Simulation summary

Q: What does r2SCAN meta-GGA give for amorphous La50Ni44P6 (remark: a learned potential made the glass)?
A: The density of states at the Fermi level is 0.78 per eV per atom and the bare linear-in-T coefficient of the electronic specific heat is 2.2 ×10⁻⁴ k_B/K per atom.

Task: estimate the r2SCAN meta-GGA result for B2CoMn2 (Cmmm, no. 65).
Answer: ΔE_hull 39 meV per atom, cohesive energy (E_coh) 5.09 eV/atom, density of states at the Fermi level 0.34 per eV per atom, bare linear specific-heat coefficient γ_b 4.05 mJ/(mol K²) and volumetric mass density 6.89 g/cm³

Task: estimate the r2SCAN+rVV10 result for NdAuSb2 (P4/nmm) (remark: 4f levels left out).
Answer: ΔE_hull 34 meV per atom, density of states at the Fermi level 0.29 per eV per atom, bare linear specific-heat coefficient γ_b 2.68 mJ/(mol K²), volumetric mass density 9.69 g/cm³ and energy of formation including the spin-orbit interaction -0.805 eV/atom

Task: estimate the r2SCAN meta-GGA result for hollandite BaO12Ru6 (P4/n, no. 85).
Answer: heat capacity C_v at 50 K 48 J/(mol K), heat capacity C_v at 100 K 127 J/(mol K), heat capacity C_v at 200 K 270 J/(mol K), heat capacity C_v at 298 K 353 J/(mol K), heat capacity C_v at 600 K 437 J/(mol K) and heat capacity C_v at 1000 K 460 J/(mol K)

Task: estimate the r2SCAN meta-GGA result for SrMg2Sn2 (I4/mmm).
Answer: ΔE_hull 0.0 meV per atom, cohesive energy (E_coh) 2.85 eV/atom, density of states at the Fermi level 0.25 per eV per atom, bare linear specific-heat coefficient γ_b 2.95 mJ/(mol K²), volumetric mass density 4.41 g/cm³ and energy of formation including the spin-orbit interaction -0.508 eV/atom

Task: estimate the r2SCAN+U result for B4Ho2NiO10 (P2_1/c, no. 14).
Answer: heat capacity C_v at 50 K 24 J/(mol K), heat capacity C_v at 100 K 75 J/(mol K), heat capacity C_v at 200 K 173 J/(mol K), heat capacity C_v at 298 K 248 J/(mol K), heat capacity C_v at 600 K 357 J/(mol K) and heat capacity C_v at 1000 K 396 J/(mol K)

When EuGeKS4 (monoclinic) is measured, the density is 3.671 g/cm³ (167 K, calculated from X-ray cell).
Task: estimate the r2SCAN+rVV10 result for EuGeKS4 (P2_1, no. 4).
Answer: ΔE_hull 18 meV per atom, cohesive energy (E_coh) 4.13 eV/atom, density of states at the Fermi level 0.34 per eV per atom, bare linear specific-heat coefficient γ_b 5.53 mJ/(mol K²) and volumetric mass density 3.64 g/cm³

Task: estimate the r2SCAN+rVV10 result for amorphous As36Ga28Se36 (remark: a learned potential made the glass).
Answer: vibrational entropy (300 K) 4.52 k_B per atom and zero-point energy 28.6 meV per atom